Calculated properties

| crystal | functional | interfacial work of separation [J/m2] | min. cross-interface atomic distance [angstrom] | interfacial dipole [eV] |
|---|---|---|---|---|
| I-42d AgInSe2(101) on I-42d AgAlTe2(101), fit 2 | r²SCAN+rVV10 | 0.97 | 2.40 | 0.00 |